CrW3S8 (space group P-6m2) was studied in r2SCAN+rVV10, where its energy above hull equals 48 meV/atom, its cohesive energy equals 5.32 eV/atom, its states at Fermi level equals 0.08 per eV per atom, its unenhanced Sommerfeld coefficient equals 2.4 mJ/(mol K²), its density equals 6.64 g/cm³ and its formation energy with spin-orbit coupling equals -0.842 eV/atom.

Nb3Rh (space group Fm-3m) was studied in r²SCAN, where its lowest optical phonon at the zone centre (negative if imaginary) equals 170.7 cm⁻¹, its mean linear thermal expansion coefficient at 300 K equals 6.858 10⁻⁶/K, its mean Grüneisen parameter at 300 K equals 1.802, its heat capacity at constant pressure at 300 K equals 96.92 J/(mol K) and its entropy at 298.15 K equals 127.92 J/(mol K).

Zr$_2$Ti (space group No. 63) was studied in r²SCAN, where its energy above hull equals 43 meV/atom, its cohesive energy equals 5.31 eV/atom, its states at Fermi level equals 0.67 per eV per atom, its unenhanced Sommerfeld coefficient equals 4.71 mJ/(mol K²) and its density equals 5.96 g/cm³.

IrO$_2$F (space group No. 9) was studied in r²SCAN, where its vibrational entropy (100 K) equals 17.2 J/(mol K), its vibrational entropy (200 K) equals 47.6 J/(mol K), its vibrational entropy (298 K) equals 74.8 J/(mol K), its vibrational entropy (600 K) equals 133.6 J/(mol K) and its vibrational entropy (1000 K) equals 182.0 J/(mol K).

Within r2SCAN+rVV10, RbPdTe (space group C2/m) is found to have an energy above hull of 33 meV/atom, a cohesive energy of 3.35 eV/atom, a states at Fermi level of 0.32 per eV per atom, an unenhanced Sommerfeld coefficient of 2.25 mJ/(mol K²), a density of 5.48 g/cm³ and a formation energy with spin-orbit coupling of -0.748 eV/atom.

Within r²SCAN, Sr$_6$CdHf(BO$_3$)$_6$ (space group No. 148) is found to have an isochoric heat capacity (50 K) of 115 J/(mol K), an isochoric heat capacity (100 K) of 278 J/(mol K), an isochoric heat capacity (200 K) of 451 J/(mol K), an isochoric heat capacity (298 K) of 547 J/(mol K), an isochoric heat capacity (600 K) of 691 J/(mol K) and an isochoric heat capacity (1000 K) of 752 J/(mol K).

Within r²SCAN, CoRhAs (space group F-43m) is found to have an energy above hull of 153 meV/atom, a cohesive energy of 4.56 eV/atom, a states at Fermi level of 0.40 per eV per atom, an unenhanced Sommerfeld coefficient of 2.79 mJ/(mol K²) and a density of 9.12 g/cm³.

Within r²SCAN, YScZn$_2$ (space group No. 123) is found to have an energy above hull of 36 meV/atom, a cohesive energy of 3.13 eV/atom, a states at Fermi level of 0.90 per eV per atom, an unenhanced Sommerfeld coefficient of 8.44 mJ/(mol K²) and a density of 5.32 g/cm³.

Zr$_5$Ga$_2$C$_3$ (space group No. 166) (element: Ga) was studied in PBEsol, harmonic, where its ratio of the lowest phonon gap's upper edge to its lower (1 if there is no gap) by PBEsol equals 1.68, its zero-point energy by PBEsol equals 54.0 meV per atom, its vibrational entropy at 298 K by PBEsol equals 246 J/(mol K), its mean frequency of Ga's vibrations by PBEsol equals 114 cm⁻¹, its mean force constant of Ga by PBEsol equals 66 N/m and its root-mean-square displacement of Ga along one axis at 0 K by PBEsol equals 0.0516 Å.

YSc5Zn6 (space group Immm) was studied in r²SCAN, where its energy above hull equals 11 meV/atom, its cohesive energy equals 3.15 eV/atom, its states at Fermi level equals 0.77 per eV per atom, its unenhanced Sommerfeld coefficient equals 21.8 mJ/(mol K²) and its density equals 5.10 g/cm³.

V$_2$Co$_2$Au (space group No. 127) was studied in r²SCAN, where its energy above hull equals 119 meV/atom, its cohesive energy equals 4.47 eV/atom, its states at Fermi level equals 0.80 per eV per atom, its unenhanced Sommerfeld coefficient equals 9.40 mJ/(mol K²), its density equals 10.84 g/cm³ and its formation energy with spin-orbit coupling equals -0.041 eV/atom.

Hf$_2$TiN (space group No. 71) was studied in PBEsol+DMFT at 600 K with a fixed double counting, where its magnetic ions' share of the states at the poorer edge of the gap by DMFT, taken as 0 if there is no gap or a wide band sets it equals 0.00 % and its electronic heat capacity coefficient by DMFT equals 5.28 mJ/(mol K²).

Within r²SCAN, Hf$_4$Ru$_3$Ir (space group No. 139) is found to have an energy above hull of 28 meV/atom, a cohesive energy of 7.32 eV/atom, a states at Fermi level of 0.42 per eV per atom, an unenhanced Sommerfeld coefficient of 7.92 mJ/(mol K²), a density of 14.79 g/cm³ and a formation energy with spin-orbit coupling of -0.893 eV/atom.

Within PBEsol+DMFT, Au$_5$Pd (space group No. 123) is found to have an electronic heat capacity coefficient γ of 4.182 mJ/(mol K²).

Within r2SCAN, harmonic, at constant volume, Ti$_4$N$_5$ (space group No. 87) is found to have a harmonic heat capacity at 298 K by r2SCAN of 161.1 J/(mol K).

Rh2CuSn (space group I4/mmm) was studied in PBEsol+DMFT, where its electronic heat capacity coefficient γ equals 4.656 mJ/(mol K²).

Within r2SCAN+rVV10, Ba8PdN2 (space group C2/m) is found to have an energy above hull of 51 meV/atom, a cohesive energy of 3.31 eV/atom, a states at Fermi level of 0.47 per eV per atom, an unenhanced Sommerfeld coefficient of 12.2 mJ/(mol K²) and a density of 3.69 g/cm³.

Within r2SCAN+rVV10, melt-quenched amorphous Zn–Ge–W–Al–O (18.9 at.% Zn, 10.6 at.% Ge, 6.4 at.% W, 1.9 at.% Al and 62.2 at.% O) (remark: a learned potential made the glass) is found to have a vibrational entropy at 300 K of 2.57 k_B per atom and a zero-point energy of 70.5 meV/atom.

Cs$_2$WO$_4$ (space group No. 62) was studied in r²SCAN, where its vibrational entropy (50 K) equals 62.3 J/(mol K), its vibrational entropy (100 K) equals 123.9 J/(mol K), its vibrational entropy (200 K) equals 203.7 J/(mol K), its vibrational entropy (298 K) equals 258.3 J/(mol K), its vibrational entropy (600 K) equals 365.4 J/(mol K) and its vibrational entropy (1000 K) equals 450.8 J/(mol K).

NiIn6Bi2 (space group P-62m) was studied in r2SCAN+rVV10, where its energy above hull equals 87 meV/atom, its cohesive energy equals 2.88 eV/atom, its states at Fermi level equals 0.45 per eV per atom, its unenhanced Sommerfeld coefficient equals 9.54 mJ/(mol K²), its density equals 8.51 g/cm³ and its formation energy with spin-orbit coupling equals 0.005 eV/atom.

TiFe$_3$ (space group No. 63) was studied in r²SCAN, where its energy above hull equals 52 meV/atom, its cohesive energy equals 4.78 eV/atom, its states at Fermi level equals 0.62 per eV per atom, its unenhanced Sommerfeld coefficient equals 5.84 mJ/(mol K²) and its density equals 7.16 g/cm³.

Within r2SCAN+rVV10, Sr$_4$BiNTe (space group No. 107) is found to have an isochoric heat capacity (50 K) of 84.7 J/(mol K), an isochoric heat capacity (100 K) of 130.2 J/(mol K), an isochoric heat capacity (200 K) of 158.2 J/(mol K), an isochoric heat capacity (298 K) of 165.9 J/(mol K), an isochoric heat capacity (600 K) of 172.2 J/(mol K) and an isochoric heat capacity (1000 K) of 173.6 J/(mol K).

Within r²SCAN, Sr$_5$Mg$_2$ (space group No. 15) is found to have an energy above hull of 64 meV/atom, a cohesive energy of 1.75 eV/atom, a states at Fermi level of 0.81 per eV per atom, an unenhanced Sommerfeld coefficient of 13.30 mJ/(mol K²) and a density of 2.45 g/cm³.

In$_2$Te$_5$ (space group No. 87) was studied in PBEsol, where its entropy at 298.15 K equals 336.84 J/(mol K).